Calculated properties

| formula | symmetry | theory | mean atomic volume [Å³ per atom] |
|---|---|---|---|
| trigonal Zn₂NiMnHfGe₄ | P3m1 | r2SCAN | 18.1 |